Q: What does r2SCAN meta-GGA give for Pt3In2As (Cmcm)?
A: The average Pt Bader charge is -0.68 e, the average In Bader charge is 0.88 e and the average As Bader charge is 0.26 e.

Task: estimate the HISS result for TaVCu6Zn4 (I4/mmm) (+2.4% shear strain between [110] and [001]) (remark: doubtful: it relaxed to a cell whose proportions differ from the given one's by over 8%).
Answer: DOS near E_F (about ±0.4 eV) 0.314 states/eV per atom, strain energy 2.506 meV atom⁻¹ and shearing stress (τ) 2.569 GPa

Q: What does r2SCAN meta-GGA give for orthorhombic Sr3P4 (Fdd2, no. 43)?
A: The r2SCAN phonon thermal conductivity in the a direction at room temperature from Boltzmann transport theory is 2.39 W m-1 K-1, the lattice thermal cond. κ_latt ∥ b (T = 300 K, r2SCAN, Boltzmann eq.) is 2.03 W m-1 K-1, the c-axis lattice thermal conductivity at room temperature from the Boltzmann transport equation with r2SCAN is 2.58 W m-1 K-1, the Λ_50 at room temperature (phonon BTE, r2SCAN) is 43.2 nm, the r2SCAN-BTE orientationally averaged lattice thermal conductivity at room temperature in the isotopically pure limit is 2.34 W m-1 K-1 and the four-phonon scattering fraction for heat-carrying modes at room temperature from the Boltzmann transport equation with r2SCAN is 5.8 %.

Task: estimate the r2SCAN+rVV10 result for Fm-3m PbTe(100) on Fm-3m NdN(100).
Answer: W_sep 0.680 J/m2, smallest cross-interface atomic separation 2.34 Å and interface dipole Δ 0.970 eV

Task: estimate the r2SCAN meta-GGA result for TaV2Pt8 (C2/m).
Answer: N(E_F) with SOC 0.71 per eV per atom and cohesive energy including spin-orbit coupling 5.85 eV atom⁻¹

Task: estimate the LDA+U result for monoclinic SrLaO4 (Cm, no. 8) (remark: doubtful: a missing or small moment may come from starting with too little spin, or none).
Answer: DOS near E_F (about ±0.2 eV) 1.111 states/eV per atom

Task: estimate the r2SCAN+rVV10 shifted to the HSE06 gap result for Tl2AgTaS4 (P21/c).
Answer: optical absorption edge at 1 μm⁻¹ (direct transitions only) 2.82 eV, computed absorption onset relative to the band gap 0.02 eV, optical absorption edge at 10 μm⁻¹ (direct transitions only) 3.17 eV, direct-transition absorption coefficient α(589 nm) 0.00 per μm and photovoltaic efficiency limit of a 0.5 μm film from direct optical transitions 6.6 %

Task: estimate the r2SCAN meta-GGA result for rhombohedral Ca4RhAu3 (R-3m, no. 166).
Answer: E_form -0.70 eV atom⁻¹

Task: estimate the r2SCAN + SOC result for triclinic C15H11NO4S (P-1, no. 2).
Answer: spin-splitting energy ΔE (VB) 0.00 meV, valence-band spin-splitting constant 0.00 eV Å, conduction-band spin splitting 0.00 meV and k-linear conduction-band spin-splitting coefficient 0.00 eV Å

Task: estimate the r2SCAN+rVV10 result for TlIn2Br2Cl (I4/mmm).
Answer: electron band mass 0.32 m_0

Q: What does Boltzmann equation in r2SCAN give for trigonal HgPt2S3 (P-3m1, no. 164) (remark: without scattering by electrons; metallic, and in good metals electrons carry most of the heat; the lattice part leaves out scattering by electrons, so may be too high)?
A: The anisotropy factor κ_lat(max)/κ_lat(min) at room temperature from the BTE with the r2SCAN meta-GGA is 2.86, the worst-direction phonon thermal conductivity k_ph at room temperature (Boltzmann transport, r2SCAN) is 1.43 W m-1 K-1 and the average lattice thermal conductivity at room temperature (r2SCAN) is 3.2 W m-1 K-1.

Q: What does r2SCAN meta-GGA give for rhombohedral SrAg4As2 (R-3m, no. 166)?
A: The absorption cross section per unit volume of a small sphere in water from 400 to 700 nm is 13 μm²/μm³ and the absorption cross section per unit volume of a small sphere in water from 700 to 1350 nm is 2.1 μm²/μm³.

Task: estimate the r2SCAN meta-GGA result for Mn6ZnGeN2 (P4/mmm).
Answer: cell volume per atom 12.6 A^3/atom

Q: What does r2SCAN+rVV10 give for trigonal AsTe (P-3m1, no. 164)?
A: The resistivity–mean free path product along the worst axis is 577 ×10⁻¹⁶ Ω m².

Task: estimate the r2SCAN+U result for trigonal MnGeTeO6 (P-31c, no. 163) (T = 300 K).
Answer: median MFP of heat-carrying phonons 42 nm, median phonon group velocity (heat-carrying modes) 3.4 km s⁻¹ and median heat-carrier lifetime 12 ps

Task: estimate the r2SCAN+rVV10 shifted to the HSE06 gap result for triclinic AgBiP2S6 (P-1, no. 2).
Answer: long-wavelength index of refraction 2.77, electronic dielectric constant 7.68, refractive index at a wavelength of 589 nm 3.04, birefringence in the long-wavelength limit 0.156, Δn(589 nm) 0.198 and optical absorption edge at 1 μm⁻¹ (direct transitions only) 2.55 eV

Task: estimate the r2SCAN with HSE06 band edges result for the Pd_i defect in diamond cubic silicon (growth conditions most conducive to defect formation) (remark: further charges may be stable).
Answer: formation energy with the Fermi level at midgap 1.80 eV

Q: What does B3PW91 give for tetragonal CaCdSi2N4 (I-4, no. 82) (in the unit cell of CaZnSi2N4)?
A: The computed E_g (direct) is 4.926 eV.

Q: What does r2SCAN meta-GGA give for orthorhombic Ca2PdPtGe4 (Amm2, no. 38)?
A: The computed fundamental gap including spin–orbit effects is 0.00 eV.

Q: What does r2SCAN meta-GGA give for tetragonal TmAu2 (I4/mmm, no. 139)?
A: The absorption cross section per unit volume of a small sphere in water from 400 to 700 nm is 18 μm²/μm³ and the absorption cross section per unit volume of a small sphere in water from 700 to 1350 nm is 7.1 μm²/μm³.

Task: estimate the r2SCAN+rVV10 result for monoclinic ordered Zr0.5Ti0.5S2 (C2/m, no. 12).
Answer: cell volume per atom 21.1 A^3/atom

Task: estimate the r2SCAN meta-GGA result for monoclinic V2OS3 (P2_1/m, no. 11) (remark: the magnetic order is undecided).
Answer: magnetic moment per atom 0.33 μ_B/atom

Q: What does r2SCAN+rVV10 give for a-Si₀.₈₉B₀.₁₁O₀.₅₆₄N₀.₉₂₁ (remark: a learned potential made the glass)?
A: The longitudinal sound speed c_L is 8.94 km s⁻¹ and the transverse elastic wave velocity is 5.18 km s⁻¹.

Q: What does GGA-PBEsol give for hexagonal Hf4AsSnN2 (P-6m2, no. 187)?
A: The bulk resistivity at room temperature is 17.1 μΩ-cm.